Q: What does r2SCAN+rVV10 give for PbHg2I6 (space group C2/m)?
A: The bulk modulus is 13 GPa.

Q: What does r2SCAN meta-GGA give for ScHf4S8 (space group R-3m)?
A: The bare conduction-electron plasma energy Ep is 3.79 eV, the smallest eigenvalue of the unscreened plasma frequency tensor is 2.74 eV, the lowest plasmon frequency is 20.31 eV, the solar absorptance of an opaque sample is 63 %, the T_lum (film thickness 10 nm) is 81 % and the hyperbolic bandwidth is 0.30 eV.

Task: estimate the r2SCAN meta-GGA result for VCrMnIr (space group F-43m).
Answer: Ir 5d orbital occupancy per atom 8.0 and mean energy of the filled iridium 5d states measured from the Fermi level -3.92 eV

Task: estimate the r2SCAN meta-GGA result for Co5Si (space group C2/m).
Answer: magnetization 1.50 T and Fermi-level spin polarization -58 %

Q: What does r2SCAN+SOC give for Mn2CoNi2PtAl2 (space group P-4m2)?
A: The spin magnetization is 1.18 T.

Task: estimate the r2SCAN meta-GGA result for MgAu4Zn2 (space group I4/mmm).
Answer: ε2^inter(0.5 eV) 152, ε2^inter(0.75 eV) 45, ε2^inter(1 eV) 24, ε2^inter(1.25 eV) 19, ε2^inter(1.5 eV) 24 and ε2^inter(2 eV) 15

Task: estimate the r2SCAN with HSE06 band edges result for interstitial H in Ca2VO4Cl (space group Pbcm) (in the growth that favours it most).
Answer: defect formation energy of the +1 charge state for EF at the valence band edge -1.62 eV, defect formation energy of the 0 charge state for EF at the valence band edge 1.79 eV and defect formation energy of the -1 charge state for EF at the valence band edge 5.81 eV

Task: estimate the r2SCAN meta-GGA result for zincblende GeSi (at 300 K).
Answer: phonon thermal conductivity (κph) 130 W/(m·K), lattice thermal conductivity κ_pure of isotopically pure material 200 W/(m·K), lattice thermal conductivity at a grain size of 100 nm 30 W/(m·K), phonon thermal diffusivity 81 mm²/s, heat capacity at constant volume (Cv) 1.67 MJ/(m³ K) and heat-capacity-weighted anharmonic linewidth-to-frequency ratio in percent 0.16